Simulation summary

[r2SCAN meta-GGA] Y2Rh5AlB2 in P4/mbm: E_above_hull = 0.0 meV/atom, atomization energy per atom = 6.06 eV/atom, DOS at EF = 0.27 per eV per atom, band-structure Sommerfeld coefficient γ_band = 6.5 mJ/(mol K²), mass density = 8.72 g/cm³
[r2SCAN meta-GGA] RhPtSb4 in P21/c: E_above_hull = 59 meV/atom, atomization energy per atom = 4.01 eV/atom, DOS at EF = 0.53 per eV per atom, band-structure Sommerfeld coefficient γ_band = 7.50 mJ/(mol K²), mass density = 9.63 g/cm³, formation energy with SOC = -0.450 eV/atom
[r2SCAN meta-GGA] Nb5Ga3 in I4/mcm: E_above_hull = 21 meV/atom, atomization energy per atom = 5.49 eV/atom, DOS at EF = 0.56 per eV per atom, band-structure Sommerfeld coefficient γ_band = 10.48 mJ/(mol K²), mass density = 8.27 g/cm³
[r2SCAN meta-GGA] NiPd2Zn9 in P-1: E_above_hull = 92 meV/atom, atomization energy per atom = 2.40 eV/atom, DOS at EF = 0.28 per eV per atom, band-structure Sommerfeld coefficient γ_band = 8.0 mJ/(mol K²), mass density = 8.68 g/cm³
[r2SCAN meta-GGA] Ca4Pd3Ag2 in C2/m: E_above_hull = 89 meV/atom, atomization energy per atom = 3.41 eV/atom, DOS at EF = 0.40 per eV per atom, band-structure Sommerfeld coefficient γ_band = 8.46 mJ/(mol K²), mass density = 5.62 g/cm³
[r²SCAN+rVV10] Pb2AcInTe4 in I-4m2: E_above_hull = 63 meV/atom, atomization energy per atom = 3.68 eV/atom, DOS at EF = 0.03 per eV per atom, band-structure Sommerfeld coefficient γ_band = 0.56 mJ/(mol K²), mass density = 7.35 g/cm³, formation energy with SOC = -0.793 eV/atom
[r2SCAN meta-GGA] Rh7Si in Fm-3m: E_above_hull = 72 meV/atom, atomization energy per atom = 5.55 eV/atom, DOS at EF = 0.82 per eV per atom, band-structure Sommerfeld coefficient γ_band = 15.52 mJ/(mol K²), mass density = 11.5 g/cm³
[r2SCAN meta-GGA] Hf3NiAl2N in Fd-3m: E_above_hull = 0.0 meV/atom, atomization energy per atom = 6.14 eV/atom, DOS at EF = 0.23 per eV per atom, band-structure Sommerfeld coefficient γ_band = 3.78 mJ/(mol K²), mass density = 10.51 g/cm³, formation energy with SOC = -1.037 eV/atom
[r2SCAN meta-GGA] Sr5Rh in Pnma: E_above_hull = 31 meV/atom, atomization energy per atom = 2.53 eV/atom, DOS at EF = 0.67 per eV per atom, band-structure Sommerfeld coefficient γ_band = 9.48 mJ/(mol K²), mass density = 3.45 g/cm³
[r2SCAN meta-GGA] Sc3Ir2Cu in P4/mmm: E_above_hull = 16 meV/atom, atomization energy per atom = 5.89 eV/atom, DOS at EF = 0.40 per eV per atom, band-structure Sommerfeld coefficient γ_band = 5.64 mJ/(mol K²), mass density = 9.64 g/cm³, formation energy with SOC = -0.840 eV/atom
[r2SCAN meta-GGA] YScCu2Ga2 in P-3m1: E_above_hull = 0.0 meV/atom, atomization energy per atom = 4.18 eV/atom, DOS at EF = 0.35 per eV per atom, band-structure Sommerfeld coefficient γ_band = 4.98 mJ/(mol K²), mass density = 6.24 g/cm³
[r2SCAN meta-GGA] G-phase MnAl12: E_above_hull = 3 meV/atom, atomization energy per atom = 3.63 eV/atom, DOS at EF = 0.29 per eV per atom, band-structure Sommerfeld coefficient γ_band = 8.7 mJ/(mol K²), mass density = 3.03 g/cm³
[r2SCAN meta-GGA] NaTiVS3 in Cmcm: E_above_hull = 153 meV/atom, atomization energy per atom = 4.57 eV/atom, DOS at EF = 0.27 per eV per atom, band-structure Sommerfeld coefficient γ_band = 3.78 mJ/(mol K²), mass density = 3.25 g/cm³
[r2SCAN meta-GGA] VMoIrPt in Pmmm: E_above_hull = 51 meV/atom, atomization energy per atom = 6.23 eV/atom, DOS at EF = 0.51 per eV per atom, band-structure Sommerfeld coefficient γ_band = 4.84 mJ/(mol K²), mass density = 15.44 g/cm³, formation energy with SOC = -0.458 eV/atom
[r2SCAN meta-GGA] Ba3Al2Ge4 in C2/m: E_above_hull = 49 meV/atom, atomization energy per atom = 3.76 eV/atom, DOS at EF = 0.52 per eV per atom, band-structure Sommerfeld coefficient γ_band = 11.07 mJ/(mol K²), mass density = 4.75 g/cm³
[r²SCAN+rVV10] AgTeSe2 in Pmn21: E_above_hull = 60 meV/atom, atomization energy per atom = 2.78 eV/atom, DOS at EF = 0.26 per eV per atom, band-structure Sommerfeld coefficient γ_band = 2.44 mJ/(mol K²), mass density = 6.12 g/cm³, formation energy with SOC = -0.005 eV/atom
[r2SCAN meta-GGA] LaY2Cu4Ga2 in C2/m: E_above_hull = 51 meV/atom, atomization energy per atom = 4.11 eV/atom, DOS at EF = 0.73 per eV per atom, band-structure Sommerfeld coefficient γ_band = 15.48 mJ/(mol K²), mass density = 6.73 g/cm³
[r2SCAN meta-GGA] DyCoSn2 in P-1: E_above_hull = 92 meV/atom, DOS at EF = 0.29 per eV per atom, band-structure Sommerfeld coefficient γ_band = 2.72 mJ/(mol K²), mass density = 8.69 g/cm³, μ_net without 4f moments = 0.00 μB per formula unit, formation energy with SOC = -0.385 eV/atom
[r2SCAN meta-GGA] Y2Rh2Cu in Immm: E_above_hull = 27 meV/atom, atomization energy per atom = 5.28 eV/atom, DOS at EF = 0.52 per eV per atom, band-structure Sommerfeld coefficient γ_band = 6.15 mJ/(mol K²), mass density = 7.71 g/cm³
[r2SCAN meta-GGA] HfV3B4 in Pmm2: E_above_hull = 80 meV/atom, atomization energy per atom = 6.46 eV/atom, DOS at EF = 0.29 per eV per atom, band-structure Sommerfeld coefficient γ_band = 5.52 mJ/(mol K²), mass density = 7.80 g/cm³, formation energy with SOC = -0.820 eV/atom
[r2SCAN meta-GGA] LaCoSi2 in Cmcm: E_above_hull = 26 meV/atom, atomization energy per atom = 5.18 eV/atom, DOS at EF = 0.48 per eV per atom, band-structure Sommerfeld coefficient γ_band = 4.52 mJ/(mol K²), mass density = 5.87 g/cm³
[r2SCAN meta-GGA] ZnSc6Se5 in C2/m: E_above_hull = 12 meV/atom, atomization energy per atom = 4.77 eV/atom, DOS at EF = 0.37 per eV per atom, band-structure Sommerfeld coefficient γ_band = 10.3 mJ/(mol K²), mass density = 4.94 g/cm³
[r2SCAN meta-GGA] La4Ni2N in C2/m: E_above_hull = 50 meV/atom, atomization energy per atom = 4.82 eV/atom, DOS at EF = 0.83 per eV per atom, band-structure Sommerfeld coefficient γ_band = 13.72 mJ/(mol K²), mass density = 6.94 g/cm³
[r²SCAN+U] CuMn5(PO4)6 in P1: E_above_hull = 68 meV/atom, DOS at EF = 0.09 per eV per atom, band-structure Sommerfeld coefficient γ_band = 7.6 mJ/(mol K²), mass density = 3.53 g/cm³
[r2SCAN meta-GGA] KAuIn3 in I4mm: E_above_hull = 12 meV/atom, atomization energy per atom = 2.60 eV/atom, DOS at EF = 0.44 per eV per atom, band-structure Sommerfeld coefficient γ_band = 5.25 mJ/(mol K²), mass density = 6.95 g/cm³, formation energy with SOC = -0.309 eV/atom
[r2SCAN meta-GGA] AgAsSe in P21: E_above_hull = 84 meV/atom, atomization energy per atom = 2.79 eV/atom, DOS at EF = 0.017 per eV per atom, band-structure Sommerfeld coefficient γ_band = 0.12 mJ/(mol K²), mass density = 6.06 g/cm³
[r2SCAN meta-GGA] LaGa2Al6 in P4/mmm: E_above_hull = 59 meV/atom, atomization energy per atom = 3.71 eV/atom, DOS at EF = 0.45 per eV per atom, band-structure Sommerfeld coefficient γ_band = 9.54 mJ/(mol K²), mass density = 4.40 g/cm³
[r2SCAN meta-GGA] Ba4CaInAl5 in P-6m2: E_above_hull = 7 meV/atom, atomization energy per atom = 3.14 eV/atom, DOS at EF = 0.58 per eV per atom, band-structure Sommerfeld coefficient γ_band = 15.2 mJ/(mol K²), mass density = 4.04 g/cm³
[r2SCAN meta-GGA] Sc10Al3Sb3 in P-62m: E_above_hull = 13 meV/atom, atomization energy per atom = 4.35 eV/atom, DOS at EF = 0.66 per eV per atom, band-structure Sommerfeld coefficient γ_band = 25.0 mJ/(mol K²), mass density = 4.16 g/cm³, formation energy with SOC = -0.684 eV/atom
[r²SCAN+rVV10] Ba3GaO in Pnma: E_above_hull = 0.0 meV/atom, atomization energy per atom = 3.87 eV/atom, DOS at EF = 0.85 per eV per atom, band-structure Sommerfeld coefficient γ_band = 10.00 mJ/(mol K²), mass density = 5.32 g/cm³
[r2SCAN meta-GGA] Sc3Ni in Pnma: E_above_hull = 0.0 meV/atom, atomization energy per atom = 4.44 eV/atom, DOS at EF = 1.08 per eV per atom, band-structure Sommerfeld coefficient γ_band = 10.24 mJ/(mol K²), mass density = 3.92 g/cm³
[r2SCAN meta-GGA] Mg2TiRh3 in Cmmm: E_above_hull = 0.0 meV/atom, atomization energy per atom = 4.83 eV/atom, DOS at EF = 0.32 per eV per atom, band-structure Sommerfeld coefficient γ_band = 4.50 mJ/(mol K²), mass density = 7.67 g/cm³